## B2 MgAu (#221)
r2SCAN results
unit-cell volume: 35.03 Å³
number of atoms in the cell: 2

## SrLa3Si4 (Imm2)
r²SCAN+rVV10 results
unit-cell volume (Z = 2): 416.2 Å³

## Zr2TaC3 (I4/mmm)
LDA results
unit-cell volume (Z = 2): 141.5 Å³
volume per atom: 11.79 Å³

## Zr8O2N3 (#12)
r2SCAN results
unit-cell volume: 385.8 Å³
number of atoms in the cell: 26
volume per atom: 14.84 Å³